At the DFT-LDA level, W$_{3}$Pt$_{2}$Ni (P4/mmm) shows a formation energy from the elements of -0.2 eV/atom.
According to r2SCAN meta-GGA, Na3Mg2SbSe6 (C2/m) has a formation energy from the elements of -1.1 eV/atom.